r2SCAN meta-GGA gives TiSi3O8 (P2/m) a wavenumber of the lowest-lying optical phonon at the Brillouin zone centre (negative if imaginary) of 144.6 cm-1, a mean coefficient of linear thermal expansion at room temperature of 4.666 10⁻⁶/K, a thermodynamic Grüneisen parameter γ_th at room temperature of 1.340, an isobaric heat capacity at room temperature of 182.2 J/(mol K) and a S_298.15 of 123.0 J/(mol K).

a learned potential, harmonic, at constant volume, without any electrons' part, on a structure that the potential relaxed and DFT didn't predicts that Mn17Fe12 (I-43m) has a harmonic heat capacity at 298 K by a learned potential of 664 J/(mol K).

r2SCAN, harmonic gives Rh4ZnSi2 (P4/mmm) a r2SCAN ratio of the top to the bottom of the first phonon gap (1 if gapless) of 1, a zero-point vibrational energy (ZPVE) from the r2SCAN meta-GGA of 40.6 meV atom⁻¹ and an entropy of lattice vibrations at 298 K at the r2SCAN level of 189.0 J/(mol K).

PBEsol+DMFT predicts that Co (Pm-3n, no. 223) has a Sommerfeld coefficient γ of 22.11 mJ/(mol K²). In experiments on Co (P63/mmc), the Sommerfeld coefficient is 4.73 mJ/(mol K²) (low-temperature specific heat).

r2SCAN meta-GGA gives IrCoSrGe2 (I-4m2, no. 119) a convex hull distance ΔE_hull of 12 meV atom⁻¹, a cohesion energy of 4.81 eV/atom, a density of states at the Fermi energy of 0.28 per eV per atom, an unenhanced Sommerfeld coefficient γ of 3.30 mJ/(mol K²), a volumetric mass density of 8.75 g/cc and a formation energy per atom including spin-orbit coupling of -0.522 eV/atom.

r2SCAN meta-GGA gives Zn5Ag2Y (Immm, no. 71) a convex hull distance ΔE_hull of 102 meV atom⁻¹, a cohesion energy of 2.31 eV/atom, a density of states at the Fermi energy of 0.36 per eV per atom, an unenhanced Sommerfeld coefficient γ of 6.88 mJ/(mol K²) and a volumetric mass density of 7.44 g/cc.

r2SCAN meta-GGA predicts that Sr3Al4O9 (P-1) has a vibrational entropy S_vib at T = 50 K of 21 J/(mol K), a vibrational entropy S_vib at T = 100 K of 78 J/(mol K), a vibrational entropy S_vib at T = 200 K of 197 J/(mol K), a vibrational entropy S_vib at T = 298 K of 299 J/(mol K), a vibrational entropy S_vib at T = 600 K of 528 J/(mol K) and a vibrational entropy S_vib at T = 1000 K of 720 J/(mol K).

r2SCAN+rVV10 predicts that Sr2BaGeO (P4/mmm, no. 123) has a convex hull distance ΔE_hull of 63 meV atom⁻¹, a cohesion energy of 4.17 eV/atom, a density of states at the Fermi energy of 0.015 per eV per atom, an unenhanced Sommerfeld coefficient γ of 0.15 mJ/(mol K²) and a volumetric mass density of 4.90 g/cc.

r2SCAN meta-GGA gives Ga4NiFeSc2 (Amm2, no. 38) a convex hull distance ΔE_hull of 82 meV atom⁻¹, a cohesion energy of 4.11 eV/atom, a density of states at the Fermi energy of 0.46 per eV per atom, an unenhanced Sommerfeld coefficient γ of 8.64 mJ/(mol K²) and a volumetric mass density of 6.40 g/cc.

r2SCAN meta-GGA gives NiZr2P (P21/m, no. 11) a vibrational entropy S_vib at T = 50 K of 6.0 J/(mol K), a vibrational entropy S_vib at T = 100 K of 30.4 J/(mol K), a vibrational entropy S_vib at T = 200 K of 78.8 J/(mol K), a vibrational entropy S_vib at T = 298 K of 114.0 J/(mol K), a vibrational entropy S_vib at T = 600 K of 180.4 J/(mol K) and a vibrational entropy S_vib at T = 1000 K of 230.8 J/(mol K).

r2SCAN meta-GGA gives Zr3O (R-3c) a C_v(50 K) of 18.0 J/(mol K), a C_v(100 K) of 49.6 J/(mol K), a C_v(200 K) of 78.4 J/(mol K), a C_v(298 K) of 88.4 J/(mol K), a C_v(600 K) of 96.8 J/(mol K) and a C_v(1000 K) of 98.8 J/(mol K).

PET-OMAD-S (machine-learned potential) predicts that Sc2RuIr (P4/mmm) has a mean coefficient of linear thermal expansion at room temperature of 9.032 10⁻⁶/K, a thermodynamic Grüneisen parameter γ_th at room temperature of 1.724, an isobaric heat capacity at room temperature of 94.16 J/(mol K) and a S_298.15 of 122.96 J/(mol K).